DFT results

At the r2SCAN level, marcasite-type CrSb2 shows a C11 of 127 GPa, a C12 of 35.0 GPa, a C13 of 47.2 GPa, a C22 of 145 GPa, a C23 of 26.2 GPa and a C33 of 116 GPa. According to r2SCAN, M-YTaO4 (space group C2/c) has a C44 of 66.2 GPa, a C55 of 95.7 GPa, a C66 of 67.3 GPa, a C15 of 10.9 GPa, a C25 of -6.4 GPa and a C35 of -23.3 GPa. According to r2SCAN, NaAl(AsO4)F (space group C2/c) has a C44 of 43.9 GPa, a C55 of 84.1 GPa, a C66 of 70.9 GPa, a C15 of 29.1 GPa, a C25 of 4.2 GPa and a C35 of 0.4 GPa. At the r2SCAN+rVV10 level, La5GeSe4 (space group I4/m) shows a C11 of 156 GPa, a C12 of 39.0 GPa, a C13 of 19.6 GPa, a C33 of 178 GPa, a C44 of 23.7 GPa and a C66 of 42.3 GPa. According to r2SCAN, Zr5Rh4Cu (space group P4/mmm) has a C11 of 200 GPa, a C12 of 164 GPa, a C13 of 133 GPa, a C33 of 218 GPa, a C44 of 39.7 GPa and a C66 of 45.9 GPa. At the r2SCAN level, Rh2ZnAl (space group Fm-3m) shows a C11 of 329 GPa, a C12 of 148 GPa and a C44 of 118 GPa. At the r2SCAN level, Hf4C3O (space group Cmmm) shows a C44 of 173 GPa, a C55 of 187 GPa and a C66 of 168 GPa. At the r2SCAN level, Zr3Ti4 (space group P63/m) shows a C11 of 134 GPa, a C12 of 94.1 GPa, a C13 of 78.4 GPa, a C33 of 177 GPa and a C44 of 44.6 GPa. According to r2SCAN, Sc2Ni2In (space group Cmmm) has a C44 of 43.4 GPa, a C55 of 57.8 GPa and a C66 of 62.2 GPa. According to r2SCAN, Pb3V2O8 (space group P21/c) has a C44 of 27.4 GPa, a C55 of 18.1 GPa, a C66 of 24.7 GPa, a C15 of 9.3 GPa, a C25 of -2.4 GPa and a C35 of -3.4 GPa. At the r2SCAN level, ScFeGa (space group Imma) shows a C44 of 65.3 GPa, a C55 of 66.3 GPa and a C66 of 52.5 GPa. At the r2SCAN level, Sr2Rh5InSi2 (space group P4/mbm) shows a C11 of 140 GPa, a C12 of 127 GPa, a C13 of 88.4 GPa, a C33 of 165 GPa, a C44 of 55.1 GPa and a C66 of 54.3 GPa. According to r2SCAN, Y2ZrO5 (space group Pnma) has a C44 of 102 GPa, a C55 of 102 GPa and a C66 of 103 GPa. At the r2SCAN+rVV10 level, Ca8Sb5As (space group I-4) shows a C11 of 87.4 GPa, a C12 of 20.9 GPa, a C13 of 24.3 GPa, a C33 of 78.9 GPa, a C44 of 14.5 GPa and a C66 of 20.3 GPa. At the r2SCAN+U level, FeAlW2O8 (space group P-1) shows a C11 of 381 GPa, a C12 of 143 GPa, a C13 of 170 GPa, a C22 of 356 GPa, a C23 of 177 GPa and a C33 of 313 GPa. At the r2SCAN level, Cu3GaAl2Se6 (space group C2) shows a C44 of 43.6 GPa, a C55 of 20.4 GPa, a C66 of 43.6 GPa, a C15 of -0.1 GPa, a C25 of 0.0 GPa and a C35 of 0.1 GPa. At the r2SCAN level, CuV2O6 (space group C2/c) shows a C44 of 24.0 GPa, a C55 of 26.7 GPa, a C66 of 50.3 GPa, a C15 of -17.2 GPa, a C25 of -9.0 GPa and a C35 of -11.1 GPa. At the r2SCAN level, BaPtIn2 (space group Cmcm) shows a C11 of 103 GPa, a C12 of 38.8 GPa, a C13 of 53.9 GPa, a C22 of 53.0 GPa, a C23 of 30.6 GPa and a C33 of 92.0 GPa. According to r2SCAN, Ba2YAlO5 (space group P21/c) has a C11 of 144 GPa, a C12 of 44.0 GPa, a C13 of 50.7 GPa, a C22 of 196 GPa, a C23 of 61.5 GPa and a C33 of 168 GPa. According to r2SCAN+rVV10, La4BiTe3 (space group I4/mmm) has a C11 of 149 GPa, a C12 of 13.8 GPa, a C13 of 13.2 GPa, a C33 of 151 GPa, a C44 of 14.2 GPa and a C66 of 14.2 GPa. According to r2SCAN, ScHfZn (space group I4mm) has a C11 of 149 GPa, a C12 of 51.1 GPa, a C13 of 74.1 GPa, a C33 of 123 GPa, a C44 of 81.4 GPa and a C66 of 40.4 GPa. According to r2SCAN, Ba3GaN3 (space group P63/m) has a C11 of 66.8 GPa, a C12 of 20.4 GPa, a C13 of 37.6 GPa, a C33 of 91.8 GPa and a C44 of 22.9 GPa. According to r2SCAN, Sc5ZrIr4 (space group P4/mmm) has a C11 of 222 GPa, a C12 of 106 GPa, a C13 of 97.8 GPa, a C33 of 152 GPa, a C44 of 75.4 GPa and a C66 of 69.4 GPa. According to r2SCAN, SrAlTaO5 (space group C2/c) has a C44 of 41.1 GPa, a C55 of 105 GPa, a C66 of 63.0 GPa, a C15 of 62.6 GPa, a C25 of 10.1 GPa and a C35 of -22.3 GPa. According to r2SCAN+rVV10, C18H18N4O8S2Zn (space group P-1) has a C45 of 3.2 GPa, a C46 of 1.5 GPa and a C56 of 3.4 GPa. At the r2SCAN+rVV10 level, TiGeSe3 (space group P-1) shows a C24 of -0.6 GPa, a C25 of -4.6 GPa, a C26 of -3.2 GPa, a C34 of 0.3 GPa, a C35 of -0.2 GPa and a C36 of -0.4 GPa. According to r2SCAN, La4Ag2N (space group C2/m) has a C44 of 28.5 GPa, a C55 of 22.5 GPa, a C66 of 12.6 GPa, a C15 of 2.4 GPa, a C25 of -5.0 GPa and a C35 of -1.2 GPa. At the r2SCAN level, Ho5Pd2In4 (space group Pbam) shows a C44 of 43.0 GPa, a C55 of 52.2 GPa and a C66 of 41.9 GPa. At the r2SCAN level, CuTi(PO4)2 (space group P21/m) shows a C44 of 44.3 GPa, a C55 of 39.3 GPa, a C66 of 18.3 GPa, a C15 of 6.8 GPa, a C25 of -3.7 GPa and a C35 of 21.5 GPa. According to r2SCAN, Pd5Cu2Au5 (space group C2/m) has a C46 of -0.4 GPa. According to r2SCAN, Sc2Pt4GaSi (space group Amm2) has a C11 of 364 GPa, a C12 of 137 GPa, a C13 of 106 GPa, a C22 of 211 GPa, a C23 of 160 GPa and a C33 of 228 GPa. According to r2SCAN, CaPdScO4 (space group C2/c) has a C46 of -8.4 GPa.